Q: What does MS2 give for CGe7 [No. 156]?
A: The mean density of states in a window of roughly ±0.2 eV centred on EF is 0.063 states/eV per atom.

Task: estimate the DFT (PBEsol) result for B2 IrAl [Pm-3m].
Answer: mean density of states in a window of roughly ±0.2 eV centred on EF 0.313 states/eV per atom and mean Fermi speed 4.156 10⁵ m/s

Q: What does DFT (PBEsol) give for CaSc2Au3 [No. 123]?
A: The mean density of states in a window of roughly ±0.2 eV centred on EF is 0.676 states/eV per atom, the G_VRH is 35.70 GPa, the Young's modulus (Voigt–Reuss–Hill average) is 94.65 GPa, the stiffness matrix element C11 is 130.0 GPa, the stiffness matrix element C12 is 71.05 GPa and the stiffness matrix element C13 is 68.08 GPa.

Task: estimate the DFT (PBEsol) result for HfTa2VC3 [No. 160].
Answer: mean density of states in a window of roughly ±0.2 eV centred on EF 0.621 states/eV per atom

Q: What does r2SCAN meta-GGA give for TiSnTaS6 [No. 146] (-0.8% equibiaxial strain in (0001))?
A: The mean density of states in a window of roughly ±0.2 eV centred on EF is 0.198 states/eV per atom.

Q: What does r2SCAN+rVV10 give for TiCoAl [I4mm]?
A: The mean density of states in a window of roughly ±0.2 eV centred on EF is 0.913 states/eV per atom, the mean Fermi speed is 2.226 10⁵ m/s, the isotropically averaged Drude plasma energy is 3.398 eV, the free-carrier plasma energy in the ab plane is 3.300 eV, the ωp ∥ c is 3.587 eV and the direction-averaged ρλ is 13.00 10⁻¹⁶ Ω m².

Q: What does WC give for Rh3PtAl4 [No. 47] (at 1.5 GPa)?
A: The mean density of states in a window of roughly ±0.2 eV centred on EF is 0.273 states/eV per atom.

Task: estimate the HISS result for In4NPAs2 [No. 160] (-1% strain applied along the [1-100] axis).
Answer: mean density of states in a window of roughly ±0.2 eV centred on EF 0.035 states/eV per atom, total energy per atom referenced to zero strain 0.585 meV per atom and axial stress under uniaxial loading (tensile positive) -0.840 GPa

Q: What does r2SCAN meta-GGA give for PuSb [No. 225] (+0.75% equibiaxial strain in (001))?
A: The mean density of states in a window of roughly ±0.2 eV centred on EF is 2.608 states/eV per atom, the mean Fermi speed is 1.072 10⁵ m/s, the spin polarisation of the electronic states near the Fermi level is 96.27 %, the maximum site-projected spin moment is 4.990 μB, the total energy per atom referenced to zero strain is 1.711 meV per atom and the mean in-plane stress σ∥ (positive = tensile) is 1.070 GPa.
Experiment gives unstrained PuSb (NaCl type, Fm-3m) an ordered moment of 0.75 μB (for Pu, ferromagnetic phase).

Task: estimate the mBEEF result for MnSn2 [No. 140] ((110)-plane biaxial strain: +2.4%, cell clamped out of plane).
Answer: mean density of states in a window of roughly ±0.2 eV centred on EF 0.637 states/eV per atom, spin polarisation of the electronic states near the Fermi level -34.97 % and maximum site-projected spin moment 3.830 μB
When unstrained MnSn2 (tetragonal, I4/mcm) is measured, the ordered moment is 2.3 μB (for Mn, neutron diffraction).

Task: estimate the rVV10 result for Ge3S4Se2 [No. 156].
Answer: mean density of states in a window of roughly ±0.2 eV centred on EF 0.202 states/eV per atom, G_VRH 17.52 GPa, Young's modulus (Voigt–Reuss–Hill average) 45.79 GPa, stiffness matrix element C11 110.4 GPa, stiffness matrix element C12 48.14 GPa and stiffness matrix element C13 18.58 GPa

Q: What does DFT-LDA give for NiAs-type IrSn [P63/mmc]?
A: The mean density of states in a window of roughly ±0.2 eV centred on EF is 0.377 states/eV per atom and the mean Fermi speed is 8.226 10⁵ m/s.